- MgZn$_7$S$_6$O$_2$ [P3m1, No. 156]: LDA calculated electronic band gap 1.58 eV
- Ga$_2$AsSb [R$\bar{3}$m, No. 166]: HSE06 calculated electronic band gap 0.00 eV [experimental value: GaAs0.5Sb0.5 (alloy, F-43m): band gap 0.81 eV]